Calculated properties

Within DFT-HSE06, Be1 Cd1 P4 Si2 [I-4] is found to have a volume of the unit cell (Z = 2) of 300.7 Å³.